Simulation summary

Within HSE06 hybrid DFT, amorphous Si68Y19La13 oxynitride with 29% N (remark: a learned potential made the glass) is found to have a calculated gap with tail states of 4.449 eV.